First-principles data

amorphous As29Sb22Se30Te19 by r²SCAN+rVV10 (remark: a learned potential made the glass) → clamped-ion relative permittivity 13.5, relative permittivity εr (static) 24.6
Be2TlRbF8 (C2/m) by r²SCAN shifted to the HSE06 gap → lowest photon energy with direct absorption coefficient α_dir ≥ 1 μm⁻¹ 5.39 eV, theoretical absorption threshold measured from the band-gap energy 0.11 eV, lowest photon energy with direct absorption coefficient α_dir ≥ 10 μm⁻¹ 6.03 eV, 589 nm absorption coefficient due to k-conserving transitions 0.00 per μm, photovoltaic efficiency limit of a 0.5 μm film from direct optical transitions 0.0 %
In2Fe2O7 (Fd-3m) by r²SCAN+U → log-log slope of magnetic moment versus volume 0.27, inverse volume compressibility 200 GPa
LaNi4B (P6/mmm), (10-11) surface, ending in half a plane of La over Ni by r²SCAN → E_vac − EF 3.37 eV
Rh6Zr5Hf (C2/m) by r²SCAN → color coordinate L* 77, colour parameter a* 0.00, colour coordinate b* 7, colour coordinate C* (CIELAB) 7
UInCl6 (R-3) by HSE → theoretical band gap Eg 2.36 eV
AlCo4CuSe8 (F-43m) by r²SCAN → nearest-neighbour Co–Se distance 2.36 Å, nearest-neighbour Al–Se distance 2.40 Å, nearest-neighbour Cu–Se distance 2.42 Å
iron mercury thiocyanate (I-4) by r²SCAN → bulk-to-shear modulus ratio 1.93, vl 2.24 km s⁻¹, shear sound velocity 1.24 km s⁻¹, Debye-averaged speed of sound 1.38 km s⁻¹, Debye temperature 151 K, lower limit of lattice thermal conductivity 0.35 W/m-K